First-principles data

hybrid DFT (HSE06) run on KB₅O₆(OH)₄·2H₂O (Aea2) finished: calculated single-layer band gap = 6.74 eV